Q: What does r²SCAN give for YIr3Ge2 [P6/mmm]?
A: The E above hull is 68 meV per atom, the cohesive energy is 6.22 eV/atom, the DOS(EF) is 0.24 per eV per atom, the bare electronic specific heat coefficient γ is 3.36 mJ/(mol K²), the theoretical density is 13.17 g/cm^3 and the energy of formation including the spin-orbit interaction is -0.651 eV/atom.

Q: What does r²SCAN give for Ca4IrPd [No. 15]?
A: The E above hull is 5 meV per atom, the cohesive energy is 3.72 eV/atom, the DOS(EF) is 0.40 per eV per atom, the bare electronic specific heat coefficient γ is 5.64 mJ/(mol K²), the theoretical density is 4.66 g/cm^3 and the energy of formation including the spin-orbit interaction is -0.441 eV/atom.

Task: estimate the r²SCAN result for Nb6MoSn [No. 200].
Answer: E above hull 23 meV per atom, cohesive energy 6.07 eV/atom, DOS(EF) 0.63 per eV per atom, bare electronic specific heat coefficient γ 11.92 mJ/(mol K²), theoretical density 8.85 g/cm^3 and energy of formation including the spin-orbit interaction -0.131 eV/atom

Task: estimate the r²SCAN+U result for spinel Ni2CoO4 [No. 227].
Answer: E above hull 22 meV per atom, DOS(EF) 0.31 per eV per atom, bare electronic specific heat coefficient γ 5.11 mJ/(mol K²) and theoretical density 5.81 g/cm^3

Q: What does r²SCAN give for La2Co3NiAs4 [No. 115]?
A: The E above hull is 51 meV per atom, the cohesive energy is 4.61 eV/atom, the DOS(EF) is 0.44 per eV per atom, the bare electronic specific heat coefficient γ is 10.3 mJ/(mol K²) and the theoretical density is 8.03 g/cm^3.

Q: What does r²SCAN give for YMnC2 [Cmcm]?
A: The E above hull is 10 meV per atom, the cohesive energy is 5.99 eV/atom, the DOS(EF) is 0.18 per eV per atom, the bare electronic specific heat coefficient γ is 1.72 mJ/(mol K²) and the theoretical density is 5.74 g/cm^3.

Task: estimate the r²SCAN result for Ag2Ga3 [No. 43].
Answer: E above hull 111 meV per atom, cohesive energy 2.75 eV/atom, DOS(EF) 0.30 per eV per atom, bare electronic specific heat coefficient γ 3.50 mJ/(mol K²) and theoretical density 7.84 g/cm^3

Q: What does r²SCAN give for Sr2Pd4In3Bi [P-4m2]?
A: The E above hull is 100 meV per atom, the cohesive energy is 3.61 eV/atom, the DOS(EF) is 0.39 per eV per atom, the bare electronic specific heat coefficient γ is 9.1 mJ/(mol K²), the theoretical density is 7.97 g/cm^3 and the energy of formation including the spin-orbit interaction is -0.650 eV/atom.

Task: estimate the r²SCAN+U result for Cu6AmO8Cl [No. 225].
Answer: E above hull 0.0 meV per atom, DOS(EF) 0.15 per eV per atom, bare electronic specific heat coefficient γ 5.8 mJ/(mol K²), theoretical density 6.57 g/cm^3 and energy of formation including the spin-orbit interaction -1.268 eV/atom

Q: What does r²SCAN give for Pd5HgAs [No. 123]?
A: The E above hull is 0.0 meV per atom, the cohesive energy is 3.74 eV/atom, the DOS(EF) is 0.35 per eV per atom, the bare electronic specific heat coefficient γ is 5.81 mJ/(mol K²), the theoretical density is 11.75 g/cm^3 and the energy of formation including the spin-orbit interaction is -0.340 eV/atom.

Task: estimate the r²SCAN result for ZrCuZn2 [No. 63].
Answer: E above hull 22 meV per atom, cohesive energy 3.41 eV/atom, DOS(EF) 0.49 per eV per atom, bare electronic specific heat coefficient γ 4.60 mJ/(mol K²) and theoretical density 7.70 g/cm^3

Q: What does r²SCAN give for TaCo2B [No. 14]?
A: The E above hull is 27 meV per atom, the cohesive energy is 6.33 eV/atom, the DOS(EF) is 0.34 per eV per atom, the bare electronic specific heat coefficient γ is 3.20 mJ/(mol K²), the theoretical density is 12.04 g/cm^3 and the energy of formation including the spin-orbit interaction is -0.435 eV/atom.

Task: estimate the r²SCAN result for Hf2ZrO [No. 9].
Answer: E above hull 6 meV per atom, cohesive energy 6.79 eV/atom, DOS(EF) 0.27 per eV per atom, bare electronic specific heat coefficient γ 2.56 mJ/(mol K²), theoretical density 11.06 g/cm^3 and energy of formation including the spin-orbit interaction -1.477 eV/atom

Task: estimate the r²SCAN result for TaPd2Cu [No. 139].
Answer: E above hull 26 meV per atom, cohesive energy 5.33 eV/atom, DOS(EF) 0.44 per eV per atom, bare electronic specific heat coefficient γ 4.20 mJ/(mol K²), theoretical density 13.08 g/cm^3 and energy of formation including the spin-orbit interaction -0.320 eV/atom

Q: What does r²SCAN+U give for Ni2InO4 [Fd-3m]?
A: The E above hull is 63 meV per atom, the DOS(EF) is 0.41 per eV per atom, the bare electronic specific heat coefficient γ is 6.79 mJ/(mol K²) and the theoretical density is 6.35 g/cm^3.

Q: What does r²SCAN give for Y5Ge4 [No. 64]?
A: The E above hull is 10 meV per atom, the cohesive energy is 5.01 eV/atom, the DOS(EF) is 0.43 per eV per atom, the bare electronic specific heat coefficient γ is 9.09 mJ/(mol K²) and the theoretical density is 5.57 g/cm^3.

Task: estimate the r²SCAN result for SrZnSbH [No. 129].
Answer: E above hull 94 meV per atom, cohesive energy 2.69 eV/atom, DOS(EF) 0.016 per eV per atom, bare electronic specific heat coefficient γ 0.16 mJ/(mol K²), theoretical density 5.33 g/cm^3 and energy of formation including the spin-orbit interaction -0.657 eV/atom

Q: What does r²SCAN give for Ba2CuAl [Amm2]?
A: The E above hull is 80 meV per atom, the cohesive energy is 2.99 eV/atom, the DOS(EF) is 0.69 per eV per atom, the bare electronic specific heat coefficient γ is 6.52 mJ/(mol K²) and the theoretical density is 4.41 g/cm^3.

Task: estimate the r²SCAN+U result for FeRhSbO6 [No. 163].
Answer: E above hull 120 meV per atom, DOS(EF) 0.25 per eV per atom, bare electronic specific heat coefficient γ 5.22 mJ/(mol K²), theoretical density 6.39 g/cm^3 and energy of formation including the spin-orbit interaction -1.357 eV/atom

Task: estimate the r²SCAN result for ScZr8 [No. 191].
Answer: E above hull 0.0 meV per atom, cohesive energy 5.53 eV/atom, DOS(EF) 0.51 per eV per atom, bare electronic specific heat coefficient γ 10.89 mJ/(mol K²) and theoretical density 6.19 g/cm^3

Q: What does r²SCAN give for Sr6IrAu3 [P21/c]?
A: The E above hull is 68 meV per atom, the cohesive energy is 3.34 eV/atom, the DOS(EF) is 0.40 per eV per atom, the bare electronic specific heat coefficient γ is 9.4 mJ/(mol K²), the theoretical density is 6.31 g/cm^3 and the energy of formation including the spin-orbit interaction is -0.505 eV/atom.

Q: What does r²SCAN give for V5W4Cr [No. 123]?
A: The E above hull is 25 meV per atom, the cohesive energy is 5.91 eV/atom, the DOS(EF) is 0.82 per eV per atom, the bare electronic specific heat coefficient γ is 19.4 mJ/(mol K²), the theoretical density is 12.27 g/cm^3 and the energy of formation including the spin-orbit interaction is -0.034 eV/atom.

Q: What does r²SCAN give for Co2RuIr2 [No. 12]?
A: The E above hull is 113 meV per atom, the cohesive energy is 5.91 eV/atom, the DOS(EF) is 0.96 per eV per atom, the bare electronic specific heat coefficient γ is 11.35 mJ/(mol K²), the theoretical density is 15.66 g/cm^3 and the energy of formation including the spin-orbit interaction is 0.078 eV/atom.

Task: estimate the r²SCAN result for CaPdAl2 [No. 63].
Answer: E above hull 0.0 meV per atom, cohesive energy 4.05 eV/atom, DOS(EF) 0.39 per eV per atom, bare electronic specific heat coefficient γ 3.72 mJ/(mol K²) and theoretical density 4.17 g/cm^3